Simulation summary

Formula & Space group & System & Method & Grain-interior phonon thermal conductivity parallel to a at 100 nm grain size [W m-1 K-1] & Single-grain lattice thermal conductivity κ_l (b axis, 100 nm grain) [W m-1 K-1] & c-axis lattice thermal conductivity of a single 100 nm grain [W m-1 K-1] \\
\hline
IrAsS₄ & C2/m & T = 600 K & r²SCAN+rVV10 & 2.5 & 12 & 9.8 \\
copper(II) arsenate & P1̄ & T = 600 K & r²SCAN & 3.2 & 1.7 & 2.9 \\
Al₂Te₂Se & Imm2 & T = 300 K & r²SCAN+rVV10 & 6.1 & 3.7 & 2.7 \\
Sr₆CaSn(BO₃)₆ & R3̄ & T = 300 K & r²SCAN & 1.3 & 1.3 & 1.6 \\
YSc(BO₃)₂ & R3̄ & T = 600 K & r²SCAN & 4.0 & 4.0 & 2.8 \\
Sr₂SiTe₂S₂ & P2₁/m & T = 300 K & r²SCAN+rVV10 & 0.77 & 0.97 & 0.80 \\
BaNiC2 & Amm2 & at 600 K & r²SCAN & 2.8 & 4.3 & 4.4 \\
Ba₂Co(BO₃)₂ & C2/m & T = 300 K & r²SCAN+U & 2.4 & 2.5 & 1.6 \\
ZnBr2 & I41/acd & at 300 K & r²SCAN+rVV10 & 0.41 & 0.41 & 0.53 \\
CaIn₂SnO₆ & R3 & T = 300 K & r²SCAN & 5.5 & 5.5 & 5.1 \\
alpha-yttrium fluorosulfide & - & T = 300 K & r²SCAN & 4.6 & 4.6 & 3.5 \\
ZnBeS2 & R3m & at 600 K & r²SCAN & 7.6 & 7.6 & 4.5 \\
KScS₂ & R3̄m & T = 300 K & r²SCAN & 5.7 & 5.7 & 2.9 \\
NaP₄N₇ & C2/c & T = 300 K & r²SCAN & 6.5 & 8.8 & 16 \\
potassium strontium vanadate & P2₁2₁2₁ & T = 600 K & r²SCAN & 0.97 & 1.0 & 0.92 \\
Sr₂MnAlO₅ & Ima2 & T = 600 K & r²SCAN+U & 1.2 & 1.7 & 2.2 \\